First-principles data

[r2SCAN meta-GGA] TiTa4W intermetallic (C2/m, monoclinic) (remark: metallic, and in good metals electrons carry most of the heat): bulk over shear modulus = 2.71, longitudinal sound speed = 4.42 km/s, transverse sound speed = 2.20 km/s, mean sound speed = 2.47 km/s, Debye temperature = 283 K, minimum lattice thermal conductivity = 0.73 W/(m K)
[r2SCAN meta-GGA] Y2P4O13 (C222_1, orthorhombic): bulk over shear modulus = 2.09, longitudinal sound speed = 6.21 km/s, transverse sound speed = 3.35 km/s, mean sound speed = 3.74 km/s, Debye temperature = 465 K, minimum lattice thermal conductivity = 1.2 W/(m K)
[r2SCAN meta-GGA] YbC6 (ytterbium carbide) (P6_3/mmc, hexagonal) (remark: metallic, and in good metals electrons carry most of the heat): bulk over shear modulus = 1.52, longitudinal sound speed = 7.66 km/s, transverse sound speed = 4.53 km/s, mean sound speed = 5.02 km/s, Debye temperature = 690 K, minimum lattice thermal conductivity = 2.0 W/(m K)
[r2SCAN meta-GGA] MnNi5Zn2 intermetallic (I4/mmm, tetragonal) (remark: metallic, and in good metals electrons carry most of the heat): bulk over shear modulus = 2.27, longitudinal sound speed = 5.64 km/s, transverse sound speed = 2.97 km/s, mean sound speed = 3.32 km/s, Debye temperature = 439 K, minimum lattice thermal conductivity = 1.3 W/(m K)
[r2SCAN meta-GGA] Pd12Au3Sb (P4/mmm) (remark: metallic, and in good metals electrons carry most of the heat): bulk over shear modulus = 4.16, longitudinal sound speed = 4.15 km/s, transverse sound speed = 1.77 km/s, mean sound speed = 2.00 km/s, Debye temperature = 238 K, minimum lattice thermal conductivity = 0.68 W/(m K)
[r2SCAN+U+rVV10] NiGa2Cl8 (nickel gallium chloride) (C2/c, monoclinic): bulk over shear modulus = 1.72, longitudinal sound speed = 2.86 km/s, transverse sound speed = 1.64 km/s, mean sound speed = 1.82 km/s, Debye temperature = 187 K, minimum lattice thermal conductivity = 0.41 W/(m K)
[r2SCAN meta-GGA] Ba6AgZn5 intermetallic (Cmmm, orthorhombic) (remark: metallic, and in good metals electrons carry most of the heat): bulk over shear modulus = 1.59, longitudinal sound speed = 2.89 km/s, transverse sound speed = 1.69 km/s, mean sound speed = 1.87 km/s, Debye temperature = 172 K, minimum lattice thermal conductivity = 0.33 W/(m K)
[r2SCAN+rVV10] La5S6 (C2/m) (remark: metallic, and in good metals electrons carry most of the heat): bulk over shear modulus = 1.94, longitudinal sound speed = 4.80 km/s, transverse sound speed = 2.65 km/s, mean sound speed = 2.96 km/s, Debye temperature = 292 K, minimum lattice thermal conductivity = 0.62 W/(m K)